DFT results

DFT-r2SCAN run on hexagonal Bi2GaHf6 (No. 189) finished: total DOS at the Fermi energy calculated with SOC = 0.29 per eV per atom
r2SCAN+rVV10 run on cubic PtCs4H6 (No. 229) finished: total DOS at the Fermi energy calculated with SOC = 0.39 per eV per atom